compound & symmetry & theory & result \\
\hline
C14 Laves phase Fe2Ti & #194 & PET-OMat-S (machine-learned potential) & volume of the unit cell 152.1 Å³; number of formula units Z 4 \\
holmium vanadium oxide HoVO4 & #141 & vdW-DF-cx & cell volume (Z = 4) 313.7 Å³ \\